Computed values

At the SCAN+rVV10 level, In₂ZnTe₂ (#11) shows a calculated band gap Eg of 0.00 eV. At the Boltzmann equation in r2SCAN+U level, Sr2Mn2O5 (Pbam) shows a relative contribution of phonon coherences to the lattice thermal conductivity at 300 K (BTE, r2SCAN+U) of 8.59 % and an average phonon linewidth-to-frequency ratio at 300 K from the Boltzmann transport equation with r2SCAN+U of 2.19 %. According to r2SCAN with spin–orbit coupling, ZrCoRu2C (P4/mmm) has a spin magnetization μ₀M of 0.21 T. At the r²SCAN level, a (1 0 0)-oriented C1b MnAuSb surface (outermost layer half a plane of Au, subsurface MnSb) shows an azimuthally averaged tensile surface stress of -0.1 N/m.